First-principles data

With HSE06, we obtain for TiZrSi (P6̄2m, no. 189) a unit cell volume of 156.7 Å³ and a number of formula units Z of 3.

Calculations on Ba2CaBi2 (Cmc21) with r²SCAN+rVV10 yield a unit cell volume of 867.0 Å³ and a number of atoms in the cell of 20.

Calculations on In3Ga2B2As7 (R3m) with Hartree-Fock yield a unit cell volume (hexagonal axes) of 983.2 Å³ and a number of formula units Z of 3.

With PBE, we obtain for ReTh₂Te (P6₃/mmc, no. 194) a unit cell volume of 237.8 Å³, a number of formula units Z of 2 and a volume per atom of 29.73 Å³.

With r²SCAN, we obtain for CdPtLi₂ (F4̄3m, no. 216) a unit cell volume of 252.6 Å³ and a number of atoms in the cell of 16.

Calculations on PbSnSi₂CGe₃ (Cm, no. 8) with HISS yield a unit cell volume of 344.0 Å³ and a number of atoms in the cell of 16.

Calculations on VPdLiF₆ (P3̄1c, no. 163) with PBE+U yield a unit cell volume of 219.8 Å³ and a number of atoms in the cell of 18.

Calculations on SnNi₂Er₂ (P4/mbm, no. 127) with PBEsol yield a unit cell volume (Z = 2) of 185.2 Å³ and a volume per atom of 18.52 Å³.